Sr2CuRuFe2Si4 (space group C222)
functional: MACE-MPA-0 (machine-learned potential)
volume of the unit cell (Z = 2): 353.7 Å³
volume per atom: 17.68 Å³

La₂AgAuGe₂ (space group #187)
functional: r²SCAN
volume of the unit cell: 144.5 Å³
number of atoms in the cell: 6
volume per atom: 24.09 Å³

MgZn₅O₆ (space group #21)
functional: GGA-PBEsol
volume of the unit cell (24 atoms): 284.2 Å³

Pb₆AmF₁₅ (space group #160)
functional: r²SCAN
volume of the unit cell (hexagonal axes, Z = 3): 1073 Å³
volume per atom: 16.26 Å³

Mg2SSe (space group R3m)
functional: GGA-PBEsol
volume of the unit cell (hexagonal axes): 291.4 Å³
number of formula units Z: 3
volume per atom: 24.28 Å³

TiAgAl2 (space group Fm-3m)
functional: EAM (force field)
volume of the unit cell: 289.6 Å³
number of atoms in the cell: 16

mercury oxide (space group #194)
functional: r²SCAN+rVV10
volume of the unit cell: 57.44 Å³
number of formula units Z: 2
volume per atom: 14.36 Å³

Cd3HgZn2Te6 (space group P3m1)
functional: WC
volume of the unit cell: 383.0 Å³
number of formula units Z: 1

Na₄Al₃HSi₃O₁₄ (space group #9)
functional: r²SCAN
volume of the unit cell (Z = 4): 1367 Å³

Gd2Ni2Si5Ge (space group Amm2)
functional: HSE
volume of the unit cell: 323.1 Å³
number of atoms in the cell: 20

calcium dioxide (space group #15)
functional: DFT-LDA
volume of the unit cell (Z = 4): 140.2 Å³

yttrium orthoniobate (space group #115)
functional: GGA-PBE
volume of the unit cell: 69.83 Å³
number of formula units Z: 1

KMgNiO₆I (space group #149)
functional: PET-OMat-S (machine-learned potential)
volume of the unit cell: 157.1 Å³
number of atoms in the cell: 10
volume per atom: 15.71 Å³

TaVNi6 (space group Cmmm)
functional: BEEF-vdW
volume of the unit cell: 191.4 Å³
number of atoms in the cell: 16

fluorite-type nickel disilicide
functional: GGA-PBEsol
volume of the unit cell (12 atoms): 156.5 Å³

barium zinc tantalum oxide (space group #194)
functional: r²SCANh
volume of the unit cell: 428.1 Å³
number of atoms in the cell: 30
volume per atom: 14.27 Å³

KSc₂FeO₆ (space group #148)
functional: r²SCAN
volume of the unit cell (hexagonal axes, 30 atoms): 384.3 Å³

lanthanum ditelluride (space group #12)
functional: GGA-PBEsol
volume of the unit cell (12 atoms): 426.8 Å³
volume per atom: 35.57 Å³

CaAu₅ (space group #191)
functional: SCAN+rVV10
volume of the unit cell (6 atoms): 119.3 Å³

FeCo6Ni2 (space group Immm)
functional: EAM (force field)
volume of the unit cell (18 atoms): 200.3 Å³

zirconium orthosilicate (space group #65)
functional: rev-vdW-DF2
volume of the unit cell: 125.8 Å³
number of formula units Z: 2

SnVO₄ (space group #65)
functional: HSE
volume of the unit cell: 129.7 Å³
number of formula units Z: 2
volume per atom: 10.81 Å³

HgZnSSe (space group #156)
functional: r²SCAN+D3(BJ)
volume of the unit cell: 95.91 Å³
number of formula units Z: 1

In₇P₂AsSb₄ (space group #160)
functional: r²SCAN
volume of the unit cell (hexagonal axes): 1322 Å³
number of formula units Z: 3

alpha-magnesium metal
functional: PBE+D3
volume of the unit cell: 44.19 Å³
number of atoms in the cell: 2

MoAl5 (space group P321)
functional: HSE
volume of the unit cell (60 atoms): 910.5 Å³
volume per atom: 15.17 Å³

Mo₃WSe₆S₂ (space group #8)
functional: MACE-MPA-0+D3(BJ) (machine-learned potential)
volume of the unit cell: 476.9 Å³
number of formula units Z: 2

gallium(III) antimonide (space group #225)
functional: GGA-PBEsol
volume of the unit cell (Z = 4): 184.9 Å³

Mg₄HgTe₅ (space group #166)
functional: r²SCAN
volume of the unit cell (hexagonal axes): 805.8 Å³
number of formula units Z: 3

RbZn(SO4)Cl (space group P21/c)
functional: r²SCAN
volume of the unit cell: 585.0 Å³
number of formula units Z: 4

LaPb₂ (space group #191)
functional: PW91
volume of the unit cell: 96.66 Å³
number of formula units Z: 1
volume per atom: 32.22 Å³

Rb₂InBiCl₆ (space group #146)
functional: PET-MAD-S 1.6 (machine-learned potential)
volume of the unit cell (hexagonal axes): 1051 Å³
number of atoms in the cell: 30